{"formula": "I4/mcm Co2B(110) on P63/mmc Dy(0001)", "xc": "r2SCAN+rVV10", "work of separation (WoS) [J/m²]": 4.38, "shortest interfacial contact distance [Å]": 2.48, "contact potential difference Φ(Co2B) − Φ(Dy) [eV]": 1.18}
{"formula": "BL Nb2PtS6", "xc": "r2SCAN+rVV10", "remark": "this method failed a lab check: work of separation", "reversible work of separation per unit interface area [J/m²]": 0.351}
{"formula": "Zr (10-10) [P6_3/mmc] deposited on AlN (10-10) [P6_3mc]", "xc": "r2SCAN+rVV10", "remark": "this method failed a lab check: work of separation", "work of separation (WoS) [J/m²]": 3.75}
{"formula": "Zr3GeO8 (001) [I-42m] deposited on SrO2 (001) [I4/mmm]", "xc": "r2SCAN+rVV10", "work of separation (WoS) [J/m²]": 1.05, "shortest interfacial contact distance [Å]": 2.49, "interfacial dipole [eV]": 0.910}